DFT results

With PBE, we obtain for rutile GeO2 in P4_2/mnm a conventional cell volume of 58.54 Å³, a number of formula units Z of 2 and a volume per atom of 9.757 Å³.
With r²SCAN, we obtain for Ni2 Si2 Zr1 in I4/mmm a conventional cell volume of 135.7 Å³, a number of formula units Z of 2 and a volume per atom of 13.57 Å³.
With r²SCAN, we obtain for simple cubic As a conventional cell volume (1 atom) of 19.82 Å³ and a volume per atom of 19.82 Å³.
Calculations on Ba3As2S8 in P-3m1 with PBEsol yield a conventional cell volume of 334.2 Å³ and a number of formula units Z of 1.
With r²SCAN, we obtain for As1 H1 S2 in Pna2_1 a conventional cell volume (Z = 4) of 339.5 Å³.
With PET-OMat-S (machine-learned potential), we obtain for TiP-type HfAs in P6_3/mmc a conventional cell volume of 160.1 Å³ and a number of atoms in the cell of 8.
Calculations on Ag9Cu in P4/m with r²SCAN yield a conventional cell volume (Z = 1) of 167.6 Å³.
Calculations on Hf1 Pt4 Sc1 Si2 in Amm2 with SevenNet-0 (machine-learned potential) yield a conventional cell volume of 258.8 Å³ and a number of atoms in the cell of 16.
With MACE-MPA-0 (machine-learned potential), we obtain for Ga2 In3 P3 Sb2 in R3m a conventional cell volume (hexagonal axes) of 832.5 Å³ and a number of atoms in the cell of 30.
Calculations on Cd3 S1 Se5 Zn3 in P3m1 with PBE yield a conventional cell volume of 311.7 Å³, a number of atoms in the cell of 12 and a volume per atom of 25.97 Å³.
With PBEsol, we obtain for As4 Cl2 Cr1 H12 I1 in C2/m a conventional cell volume of 764.2 Å³, a number of atoms in the cell of 40 and a volume per atom of 19.11 Å³.
Calculations on emplectite BiCuS2 with r²SCAN yield a conventional cell volume of 352.0 Å³, a number of atoms in the cell of 16 and a volume per atom of 22.00 Å³.
Calculations on rock-salt LaN in Fm-3m with r²SCAN yield a conventional cell volume of 149.3 Å³, a number of formula units Z of 4 and a volume per atom of 18.66 Å³.
Calculations on N1 Na1 Se3 in R-3c with revPBE (remark: doubtful: it relaxed to a cell whose proportions differ from the given one's by over 8%) yield a conventional cell volume (hexagonal axes) of 861.2 Å³ and a number of atoms in the cell of 30.
With PBEsol, we obtain for SrPo in Fm-3m a conventional cell volume of 308.8 Å³ and a number of atoms in the cell of 8.
Calculations on Au3 In2 Sn2 in C2/m with r²SCAN yield a conventional cell volume (14 atoms) of 331.8 Å³ and a volume per atom of 23.70 Å³.
With PET-OMat-S (machine-learned potential), we obtain for C2 Hf3 Nb1 Si2 in P3m1 a conventional cell volume of 121.6 Å³ and a number of formula units Z of 1.
Calculations on SmIrIn in Pnma with r²SCAN yield a conventional cell volume (Z = 4) of 262.7 Å³ and a volume per atom of 21.89 Å³.
Calculations on In1 Se1 in Pnnm with r2SCAN+rVV10 yield a conventional cell volume (8 atoms) of 210.3 Å³ and a volume per atom of 26.29 Å³.
With r2SCAN+U, we obtain for Hf1 O14 W6 in P3 a conventional cell volume of 696.8 Å³ and a number of formula units Z of 3.
Calculations on Al1 Au1 Ca1 in P-62m with PET-MAD-S 1.6 (machine-learned potential) yield a conventional cell volume (9 atoms) of 193.3 Å³.
With HSE06, we obtain for Cu2 Ni1 Sn4 in C2/m a conventional cell volume (Z = 2) of 266.8 Å³.
With r2SCAN+rVV10, we obtain for Be7 Cd2 Te10 Zn1 in P-4m2 a conventional cell volume of 503.2 Å³, a number of formula units Z of 1 and a volume per atom of 25.16 Å³.
With PET-OMAD-S (machine-learned potential), we obtain for Mo1 Sb1 Si1 in I4mm a conventional cell volume of 98.94 Å³ and a number of atoms in the cell of 6.
Calculations on MgGe(BO3)2 in R-3 with r²SCAN yield a conventional cell volume (hexagonal axes) of 261.0 Å³ and a number of atoms in the cell of 30.
Calculations on zinc-blende CdS in F-43m with LDA yield a conventional cell volume of 192.6 Å³ and a number of atoms in the cell of 8.
With PET-OMAD-S (machine-learned potential), we obtain for AlB2-type YB2 a conventional cell volume of 35.49 Å³ and a number of atoms in the cell of 3.
Calculations on Hg1 Mg1 S2 in P-4m2 with TPSS yield a conventional cell volume of 99.56 Å³ and a number of formula units Z of 1.
With HSE06, we obtain for Cu2InAlS4 in I-4 a conventional cell volume (16 atoms) of 321.2 Å³.
With PBEsol, we obtain for C4 Hf1 Ta1 W2 in Cmmm a conventional cell volume of 173.0 Å³ and a number of atoms in the cell of 16.
With r²SCAN, we obtain for Cu1 O8 V3 in P-1 a conventional cell volume of 150.8 Å³ and a number of atoms in the cell of 12.
Calculations on MgZnO2 in P3m1 with r²SCAN yield a conventional cell volume of 94.63 Å³, a number of atoms in the cell of 8 and a volume per atom of 11.83 Å³.